First-principles data

gamma''-NbNi₃ / DFT-HSE06 / volume of the unit cell (8 atoms) 95.49 Å³
ordered HfSi₀.₅Ge₀.₅ in Pmn2₁, orthorhombic / PET-OMat-S (machine-learned potential) / volume of the conventional unit cell (8 atoms) 142.5 Å³ / volume per atom 17.82 Å³
Li2ZnTiO4 in Pm / DFT-HSE06 / cell volume V (Z = 1) 90.48 Å³
InB₅N₅P in P3m1, trigonal / r2SCAN+rVV10 / cell volume V 126.3 Å³ / number of atoms in the cell 12
InAgHf₂O₆ in I4̄2m, tetragonal / DFT-PBE / unit cell volume 258.6 Å³ / number of formula units Z 2 / volume per atom 12.93 Å³
Ni₂(PO₄)F in P1̄, triclinic / r2SCAN+U / conventional cell volume (16 atoms) 188.0 Å³
Au8In2Sn in Immm / DFT-r2SCAN / cell volume (Z = 2) 430.1 Å³
YCuBeSi2 in I-4m2 / DFT-PBE / unit cell volume 152.1 Å³ / number of atoms in the cell 10
Rb₂O₈IBr in I4̄m2, tetragonal / DFT-PBEsol / cell volume (24 atoms) 463.0 Å³ / volume per atom 19.29 Å³
In4PbGe3Te4 in Cm / r2SCAN+rVV10 / conventional cell volume 785.8 Å³ / number of atoms in the cell 24
TiNiRuGa in F4̄3m, cubic / DFT-r2SCAN / unit cell volume 212.5 Å³ / number of formula units Z 4 / volume per atom 13.28 Å³
rock-salt potassium bromide / DFT-r2SCAN / unit cell volume 288.7 Å³ / number of atoms in the cell 8
cesium triiodide in R3̄m, rhombohedral / DFT-PBEsol / cell volume (hexagonal axes, 12 atoms) 542.5 Å³
Ta8CoPt7Ga8 in F-43m / DFT-r2SCAN / conventional cell volume (96 atoms) 1712 Å³
NiCuAuSe in Pmm2, orthorhombic / r2SCAN+rVV10 / unit cell volume 242.1 Å³ / number of atoms in the cell 16
YCrFeCoC in Pmmm, orthorhombic / DFT (LDA) / volume of the conventional unit cell 58.12 Å³ / number of formula units Z 1 / volume per atom 11.62 Å³
In5As3Se3 in P31m / DFT-r2SCAN / cell volume V (11 atoms) 326.5 Å³
Zr2V4TaMoGe4 in I4mm / DFT-r2SCAN / cell volume (Z = 2) 378.5 Å³
In₃Al₄P₄As₃ in R3m, rhombohedral / DFT-PBEsol / unit cell volume (hexagonal axes) 988.6 Å³ / number of formula units Z 3 / volume per atom 23.54 Å³
indium monosulfide in Pnnm, orthorhombic / DFT-r2SCAN / unit-cell volume (Z = 4) 219.4 Å³ / volume per atom 27.43 Å³
Sm₂V₁₂AlSi₁₁ in P6̄m2, hexagonal / DFT-PBE / cell volume V (26 atoms) 389.7 Å³ / volume per atom 14.99 Å³
cesium tetrachloromercurate in P2₁, monoclinic / PET-OMat-S (machine-learned potential) / unit cell volume (14 atoms) 572.8 Å³
tetragonal barium molybdate / DFT-r2SCAN / unit-cell volume 402.5 Å³ / number of atoms in the cell 24 / volume per atom 16.77 Å³
RbWN₂F in P4/mmm, tetragonal / optB86b-vdW / volume of the conventional unit cell 68.77 Å³ / number of formula units Z 1 / volume per atom 13.75 Å³